{"compound": "CoRu2Ga3", "space_group": "P4/mmm", "method": "r2SCAN", "wavelength (dip in reflectance) [nm]": 520, "reflectance (dip in reflectance) [%]": 39}
{"compound": "Ca₃Rh₂In₃", "space_group": "P6̄2m, hexagonal", "method": "r2SCAN", "wavelength (dip in reflectance) [nm]": 570, "reflectance (dip in reflectance) [%]": 52}
{"compound": "Ni2ZnSn", "space_group": "Fm-3m", "method": "r2SCAN", "wavelength (dip in reflectance) [nm]": 640, "reflectance (dip in reflectance) [%]": 35}
{"compound": "LuPtGa", "space_group": "Pnma, orthorhombic", "method": "r2SCAN", "wavelength (dip in reflectance) [nm]": 440, "reflectance (dip in reflectance) [%]": 39}